Computed values

SnAs2Se4 [R-3m, rhombohedral]
functional: r2SCAN+rVV10
electron density-of-states effective mass: 0.23 mₑ
conduction-band effective DOS at room temperature: 2.7e+18 cm^-3
gap to the next-higher conduction band: 0.58 eV
hole effective mass: 0.32 mₑ
hole DOS effective mass: 1.6 mₑ
effective valence band density of states (300 K): 5.2e+19 cm^-3

La2CdO2S2 [P4_2/nmc, tetragonal]
functional: DFT (r2SCAN)
electron density-of-states effective mass: 0.50 mₑ
conduction-band effective DOS at room temperature: 8.8e+18 cm^-3
gap to the next-higher conduction band: 0.01 eV
hole effective mass: 1.3 mₑ
hole DOS effective mass: 2.4 mₑ
effective valence band density of states (300 K): 9.2e+19 cm^-3

Ba2SeS6 [P-1, triclinic]
functional: r2SCAN+rVV10
electron density-of-states effective mass: 2.6 mₑ
conduction-band effective DOS at room temperature: 1.1e+20 cm^-3
gap to the next-higher conduction band: 0.04 eV
hole effective mass: 2.1 mₑ
hole DOS effective mass: 2.7 mₑ
effective valence band density of states (300 K): 1.1e+20 cm^-3

potassium tungsten oxide K2WO4 [C2/m, monoclinic]
functional: DFT (r2SCAN)
electron density-of-states effective mass: 0.61 mₑ
conduction-band effective DOS at room temperature: 1.2e+19 cm^-3
gap to the next-higher conduction band: 0.25 eV
hole effective mass: 4.0 mₑ
hole DOS effective mass: 3.6 mₑ
effective valence band density of states (300 K): 1.7e+20 cm^-3

potassium sodium scandium fluoride KNaScF5 [C2/c, monoclinic]
functional: DFT (r2SCAN)
electron density-of-states effective mass: 1.1 mₑ
conduction-band effective DOS at room temperature: 3e+19 cm^-3
gap to the next-higher conduction band: 0.10 eV
hole effective mass: 18 mₑ
hole DOS effective mass: 23 mₑ
effective valence band density of states (300 K): 2.7e+21 cm^-3

K3PO3S [P2_1/m, monoclinic]
functional: DFT (r2SCAN)
electron density-of-states effective mass: 0.45 mₑ
conduction-band effective DOS at room temperature: 7.5e+18 cm^-3
gap to the next-higher conduction band: 1.02 eV
hole effective mass: 14 mₑ
hole DOS effective mass: 15 mₑ
effective valence band density of states (300 K): 1.5e+21 cm^-3

Na2ZrPoO6 [R-3]
functional: DFT (r2SCAN)
electron density-of-states effective mass: 1.1 mₑ
conduction-band effective DOS at room temperature: 3e+19 cm^-3
gap to the next-higher conduction band: 4.16 eV
hole effective mass: 3.6 mₑ
hole DOS effective mass: 6.7 mₑ
effective valence band density of states (300 K): 4.4e+20 cm^-3

rubidium strontium chloride Rb2SrCl4 [Pbam, orthorhombic]
functional: r2SCAN+rVV10
electron density-of-states effective mass: 0.49 mₑ
conduction-band effective DOS at room temperature: 8.6e+18 cm^-3
gap to the next-higher conduction band: 0.59 eV
hole effective mass: 4.2 mₑ
hole DOS effective mass: 4.0 mₑ
effective valence band density of states (300 K): 2e+20 cm^-3